Simulation summary

- monoclinic C2Li2O4 (space group P21/c, no. 14), positive charge carriers (holes): r2SCAN+SOC Seebeck coefficient (1e+18 cm⁻³ doping, 600 K) 849 μV/K, Seebeck coefficient (1e+19 cm⁻³ doping, 600 K) 651 μV/K, Seebeck coefficient (1e+20 cm⁻³ doping, 600 K) 452 μV/K, Seebeck coefficient (1e+21 cm⁻³ doping, 600 K) 252 μV/K
- monoclinic Ge2Ni3Y2 (space group C2/m, no. 12): r2SCAN formation energy per atom -0.62 eV atom⁻¹
- triclinic C5H8N6O (space group P-1, no. 2): r2SCAN+rVV10 C11 58.4 GPa, C12 18.4 GPa, C13 14.2 GPa, C22 23.5 GPa, C23 10.0 GPa, C33 41.3 GPa
- Pt2AuCu5 (space group I4/mmm), neutral Pt-on-Cu antisite (next to 2 Au, 6 Cu and 4 Pt), 32-atom cell: PBEsol density of states within about 0.4 eV of the Fermi energy 0.474 states/eV per atom
- orthorhombic Ni2Se2Y5 (space group Cmce, no. 64): r2SCAN electric field gradient Vzz at Ni 4.54 ×10²¹ V/m², electric field gradient asymmetry η at the nickel nucleus 0.42, abs(CQ) for Ni 17.8 MHz, highest Ni NQR frequency 9.16 MHz, electric field gradient Vzz at Se -2.61 ×10²¹ V/m², electric field gradient asymmetry η at the selenium nucleus 0.81
- Cs2KYBr6 (space group P4/mmm), P4/mmm order with 67% unlike pairs: PBE0 (remark: doubtful: it includes the strain energy of another functional's geometry) relative energy E_rel (reference: Fm-3m ordering) 48.90 meV atom⁻¹
- trigonal Pt3Se4Te2 (space group P3m1, no. 156): r2SCAN+D3(BJ) lowest zone-center optical phonon frequency (negative if imaginary) 30.42 cm^-1
- TiMnFe2Ir2Al2 (space group C2): r2SCAN net magnetization 0.00 μB per atom
- Heusler TiMnCo2 (space group Fm-3m), dilute Cu solute: r2SCAN solution energy of Cu 0.30 eV, solution energy of Cu at the solubility limit 0.42 eV, Cu impurity relaxation volume Ω_rel 4.7 Å³, excess of the dissolution enthalpy at saturation over its element-referenced value 0.12 eV
- HgCd5O6 (space group C2/m), interstitial Al: r2SCAN (remark: with the framework broken) Eb of one added Al atom 2.00 eV
- Pt2ZnSi2 (space group C2/m): r2SCAN interband ε2 averaged over 800–2500 nm 11
- GeO2 (space group Fm-3m): LDA formation energy per atom -1.34 eV atom⁻¹ [expt.: GeO2 (quartz type, P3121): formation enthalpy -131.7 kcal/mol]
- monoclinic As6Ca3Pm2U (space group C2/m, no. 12): r2SCAN+rVV10 electron effective mass along the b axis 9.8 m_0, effective mass mn* for electrons 6° away from the a axis 12 m_0, effective mass of electrons at an angle of 6° to the normal of the ab plane 15 m_0
- rhombohedral C4Cl3CoGeO4 (space group R3, no. 146): rev-vdW-DF2 (remark: doubtful) hole conductivity effective mass (directional harmonic mean) 9.204 m_0
- ScZr3 (space group Imm2): r2SCAN unscreened free-electron (Drude) plasma energy 2.98 eV, minimum unscreened plasma energy over polarizations 2.32 eV, energy of the lowest plasmon mode 7.27 eV, negative of the ratio of the real to the imaginary part of the permittivity at 633 nm 0.00, solar absorptance of an opaque sample 39 %, visible light transmission (VLT) through a 10 nm film 17 %
- Sc4Zr3NbN8 (space group R-3m): r2SCAN cell volume per atom 11.5 Å³/atom